{"compound": "Y2CrN3", "space_group": "Immm, orthorhombic", "method": "r²SCAN", "plasma frequency [eV]": 2.28, "rms Fermi velocity [×10⁵ m/s]": 3.96, "resistivity times mean free path [×10⁻¹⁶ Ω m²]": 39.3, "lowest plasma frequency [eV]": 0.63, "highest plasma frequency [eV]": 3.84, "resistivity times mean free path along best axis [×10⁻¹⁶ Ω m²]": 14.2}